Simulation summary

DFT-r2SCAN predicts that Ba3Rh7P2 in R-3m has an imaginary part of the dielectric constant due to interband transitions at 0.5 eV of 72, an imaginary part of the dielectric constant due to interband transitions at 0.75 eV of 42, an imaginary part of the dielectric constant due to interband transitions at 1 eV of 31, an imaginary part of the dielectric constant due to interband transitions at 1.25 eV of 23, an imaginary part of the dielectric constant due to interband transitions at 1.5 eV of 19 and an imaginary part of the dielectric constant due to interband transitions at 2 eV of 17.
r2SCAN+rVV10 predicts that the 2D heterostructure WSeTe/PtO2 (remark: unreliable, as it has next to no gap) has an interlayer binding energy of 18.3 meV Å⁻², a d_int of 3.18 Å and an interlayer dipole step of -0.413 eV.
HSE06 + SOC gives electrons in wurtzite-stannite Ag2HgSnSe4 a Seebeck coefficient S at T = 900 K and doping concentration 1e+18 cm⁻³ of -221 μV/K and a Seebeck coefficient S at T = 900 K and doping concentration 1e+19 cm⁻³ of -149 μV/K.
DFT-HSE06 gives TlSrMnCl5 in C2/c a calculated band-gap energy of 5.39 eV.
DFT-r2SCAN gives CrMn2Co in Fm-3m a mean Bader atomic volume of chromium of 12.4 Å³, a mean Bader atomic volume of manganese of 12.3 Å³ and a mean Bader atomic volume of cobalt of 13.8 Å³.
DFT-r2SCAN predicts that CsAgRu2O8 in R-3 has a main component V_zz of the EFG tensor at Ru of 4.02 ×10²¹ V/m², an electric field gradient asymmetry η at the ruthenium nucleus of 0.00, a size of the Ru NMR quadrupolar coupling C_Q of 44.8 MHz and a position of the highest-frequency peak in the ruthenium NQR spectrum of 13.4 MHz.
DFT-PBEsol predicts that Na2LiInBr2Cl4 in P1 (+1.6% uniaxial strain along [100], other dimensions held) has a calculated band-gap energy of 3.34 eV.
PBE0 predicts that the Mg-Mg pair (Mg_Hf–Mg_Hf) in m-HfO2 (remark: the host may rearrange around Mg_Hf–Mg_Hf(0)) has a binding energy of the complex (Mg_Hf× + Mg_Hf× → (Mg_Hf-Mg_Hf)×, isolated defects minus complex) of 0.75 eV.